inverse trirutile Mn₂TeO₆ (P4₂/mnm, #136) by r²SCAN → cell volume V 194.8 Å³, number of formula units Z 2, volume per atom 10.82 Å³
Mg₄Ni₃AgSb₄ (P4̄3m, #215) by GGA-PBEsol → volume of the conventional unit cell 229.6 Å³, number of formula units Z 1, volume per atom 19.13 Å³
HgZnBeTe3 (C2221) by r²SCAN+rVV10 → cell volume 668.9 Å³, number of formula units Z 4
Mo (Im-3m) by GGA-PBE → unit cell volume 31.55 Å³, number of atoms in the cell 2, volume per atom 15.78 Å³
Zr₃TaNi₂ (Fmm2, #42) by SevenNet-0 (machine-learned potential) → unit cell volume 427.4 Å³, number of atoms in the cell 24, volume per atom 17.81 Å³
In2Ge2Te7 (Fd-3m) by SevenNet-0 (machine-learned potential) → conventional cell volume 2798 Å³, number of formula units Z 8
WAsS₅ (C2/c, #15) by MACE-MPA-0 (machine-learned potential) → unit cell volume (28 atoms) 634.0 Å³
Ru₃Zn₂Ge (P2/m, #10) by r²SCAN+SOC → unit-cell volume 80.65 Å³, number of atoms in the cell 6
Ge4SOSeTe (Pm) by r²SCAN+rVV10 → unit-cell volume (8 atoms) 180.8 Å³
MoNi₄ (I4/m, #87) by TM → cell volume (10 atoms) 112.8 Å³
HgZn3STe3 (R3m) by r²SCAN+D3(BJ)-ATM → volume of the conventional unit cell (hexagonal axes) 658.8 Å³, number of atoms in the cell 24, volume per atom 27.45 Å³
full-Heusler Sr₂AuBi by r²SCAN → cell volume 506.2 Å³, number of formula units Z 4
LiYb₂Cl₅ (C2/c, #15) by r²SCAN+rVV10 → conventional cell volume (32 atoms) 680.0 Å³, volume per atom 21.25 Å³
WSSe (P3m1, #156) by PBE+D3(BJ) → unit cell volume (Z = 4) 223.2 Å³
NiZr (I4/mmm, #139) by GGA-PBEsol → unit-cell volume 507.0 Å³, number of atoms in the cell 32
WBe₁₆Sn₇Ge₈As₃₂ (P4̄, #81) by r²SCAN → cell volume V 1339 Å³, number of formula units Z 1, volume per atom 20.92 Å³
In5Bi3 (I4/mcm) by r²SCAN+rVV10 → cell volume (32 atoms) 901.1 Å³
MoPt3Si5 (P3m1) by r²SCAN → volume of the unit cell 146.3 Å³, number of atoms in the cell 9
ScTiRh₂Ge₂ (Pnma, #62) by r²SCAN → unit cell volume 381.1 Å³, number of formula units Z 4
TaIr₂Al₅ (I4/mmm, #139) by GGA-PBEsol → cell volume V (16 atoms) 236.1 Å³
ZrAuZn (P6₃/mmc, #194) by HSE → unit cell volume 105.9 Å³, number of formula units Z 2, volume per atom 17.65 Å³
Li₇VN₄ (lithium nitridovanadate) (P4̄3m, #215) by r²SCAN → volume of the unit cell 109.6 Å³, number of atoms in the cell 12
Ga₄Se₃S₂ (C2/m, #12) by r²SCAN → volume of the unit cell 365.7 Å³, number of atoms in the cell 18
ThGe₂ (thorium digermanide) (Cmcm, #63) by GGA-PBEsol → conventional cell volume 273.8 Å³, number of atoms in the cell 12, volume per atom 22.82 Å³